| formula | symmetry | system | theory | remark | result |
|---|---|---|---|---|---|
| CdSnAsP | I212121 | point defect Vac_As | r²SCAN+rVV10 with HSE06 band edges | - | (0/-1) acceptor level above the valence band 0.30 eV; (0/-1) acceptor level below the conduction band 0.45 eV |
| Hf3AsN | Cmcm | - | DFT-r2SCAN | - | density ρ 12.97 g/cc; formation energy with respect to competing phases -18 meV atom⁻¹; atomization energy per atom 6.68 eV per atom; DOS(EF) 0.28 per eV per atom |
| Sc2Cu2Ga | P4/mbm | - | DFT-r2SCAN | - | reflectivity R(λ = 589 nm) 53.82 %; refractive index n (λ = 589 nm) 2.626; absorption index k at 589 nm 3.098; refractive index n (λ = 193 nm) 1.256; absorption index k at 193 nm 1.970 |
| Mg2Cr3TiS8 | R-3m | - | DFT-r2SCAN | - | depth of the other spin channel's band edge below the valence band maximum 1.45 eV; conduction band edge splitting ΔEc between spin channels 0.04 eV |
| CuF3 | R-3c | - | DFT-r2SCAN | - | E_f -1.7 eV per atom |
| Sc5Ir3 | P63/mcm | - | DFT-r2SCAN | - | B0 115 GPa |
| Rb3Ni2PaO6 | C2/m | - | r²SCAN+U | - | NV (300 K) 1.4e+20 cm⁻³; valence-band separation Ev1 − Ev2 within the VBM spin channel 0.02 eV; energy offset to the valence-band maximum of the other spin channel 0.27 eV |
| Mn2Rh3Ge | P-3m1 | - | DFT-r2SCAN | - | single-crystal elastic constant C11 332 GPa; single-crystal elastic constant C12 136 GPa; single-crystal elastic constant C13 120 GPa; single-crystal elastic constant C33 343 GPa; single-crystal elastic constant C44 89.4 GPa; single-crystal elastic constant C14 -13.6 GPa |
| ordered Hg0.25Cd0.75Se | P-43m | point defect Vac_Hg | r²SCAN+rVV10 with HSE06 band edges | - | no-phonon line energy for electron trapping by the defect in charge state -1 0.50 eV; relaxation energy for electron capture in charge state -1 0.49 eV; average phonon energy ⟨ħω⟩ for electron trapping at a defect of charge -1 11 meV; lower-bound estimate of the Huang–Rhys parameter S for electron trapping in charge state -1 43.3; classical activation energy for non-radiative electron capture by a centre of charge -1 0.00 eV |
| lizardite-1T (Mg3Si2O5(OH)4) | - | (10-12) surface | r²SCAN+rVV10 | perhaps lowered by a distortion | surface energy 1.1 J m-2 |
| Au3InBi2 | C2/m | - | vdW-DF3-opt2 | doubtful | N(E) within ~0.4 eV of EF 0.321 states/eV per atom |
| Cs2Au2SnS4 | Fddd | electrons | HSE06 + spin-orbit coupling | - | (PF/τ)_max (300 K) 5.0 ×10¹⁰ W/(m K² s); (PF/τ)_max (600 K) 10 ×10¹⁰ W/(m K² s); (PF/τ)_max (900 K) 15 ×10¹⁰ W/(m K² s) |